Task: estimate the r2SCAN with hybrid band edges result for the GaN/a-La0.6Al0.4O1.09N0.27 interface (remark: a learned potential made the glass; this method failed a lab check: barrier for electrons).
Answer: electron barrier 1.793 eV

Task: estimate the r2SCAN+rVV10 with HSE06 band edges result for monolayer MoS2 on Hf(0001) (remark: this method failed a lab check: a barrier's change between two contacts, against spectra).
Answer: electron barrier 0.876 eV and hole barrier 1.202 eV

Q: What does r2SCAN+rVV10 with HSE06 band edges give for Fm-3m Co(100) on R-3m NaTmS2(10-14) (remark: this method failed a lab check: a barrier's change between two metals on one substrate; 4f levels left out)?
A: The electron barrier is 0.797 eV and the hole barrier is 2.37 eV.

Task: estimate the r2SCAN with HSE06 band edges result for YC2 on β-Ga2O3(001) (remark: this method failed its lab check).
Answer: electron barrier 0.04 eV and hole barrier 4.14 eV